Task: estimate the DFT-PBEsol result for Hf$_3$B$_2$N [P$\bar{3}$m1, No. 164].
Answer: cell volume (Z = 1) 76.96 Å³ and volume per atom 12.83 Å³